First-principles data

Compound & Symmetry & System & Functional & net magnetic moment μ [Bohr magnetons per atom] & measured \\
\hline
HfTiZn3 & Cmcm & - & DFT-r2SCAN & 0.13 & - \\
C15 GdPt2 & - & - & DFT-r2SCAN & 2.38 & saturation moment per atom 2.26 μB \\
SLAO & Cmcm & - & DFT-HSE06 & 0.00 & - \\
LaCoGa2 & Cmmm & - & DFT-r2SCAN & 0.00 & - \\
Ba8IrPt2In & P2/m & - & DFT-r2SCAN & 0.03 & - \\
TaV4Sb4 & I4/m & - & DFT-r2SCAN & 0.00 & - \\
MnFe5Pt6 & Cmmm & - & DFT-r2SCAN & 0.00 & - \\
sodium hexafluoromanganate(III) & P2_1/c & - & r2SCAN+U & 0.40 & - \\
Al4TiO8 & C2/m & - & DFT-HSE06 & 0.00 & - \\
magnesium zirconate & R3c & - & r2SCAN+U & 0.00 & - \\
BaFeI4 & I4_122 & - & r2SCAN+U+rVV10 & 0.00 & - \\
rhenium hexafluoride & R-3 & - & DFT-r2SCAN & 0.14 & - \\
MnTi3N4 & I4/mmm & - & DFT-r2SCAN & 0.00 & - \\
Cu2Mg3(PO4)3 & C2/c & - & DFT-r2SCAN & 0.00 & - \\
Hf3Nb3Sb2 & R32 & - & r2SCAN+rVV10 & 0.00 & - \\
Cs3Tl2PuO6 & C2/m & - & DFT-r2SCAN & 0.08 & - \\
scandia & R-3c & - & PBE0 & 0.00 & - \\
Cr6Sb8O25 & P-1 & - & r2SCAN+U & 0.00 & - \\
AmS2Cl2 & C2/m & - & r2SCAN+rVV10 & 0.00 & - \\
GdYbRh2B2N2 & P4mm & - & DFT-r2SCAN & 0.00 & - \\
Rh6FeIr & P-6m2 & 1/1 superlattice & r2SCAN+SOC & 0.62 & - \\
Cs2AgPuI6 & C2/m & - & r2SCAN+U & 0.00 & - \\
Mn3Cr(PO4)4 & Pm & - & r2SCAN+U & 0.04 & - \\
urania & Fm-3m & - & revPBE+D3 & 0.67 & - \\
Ba2CaIn2O6 & I4/mmm & - & DFT-HSE06 & 0.00 & - \\
cobalt sesquisulfide & P-31c & - & DFT-r2SCAN & 0.00 & - \\
indium monoselenide & R-3m & - & r2SCAN+rVV10 & 0.00 & - \\
Rb3WCl7 & P4/mbm & - & r2SCAN+U+rVV10 & 0.00 & - \\
Sc3Mn4Al4 & Immm & - & DFT-r2SCAN & 0.00 & - \\
Bi2TeS2 & R-3m & - & r2SCAN+rVV10 & 0.00 & - \\
Ac4Pt3Te & P63/mmc & - & DFT-r2SCAN & 0.00 & - \\
gadolinium tungstate & Pbcn & - & DFT-r2SCAN & 0.00 & - \\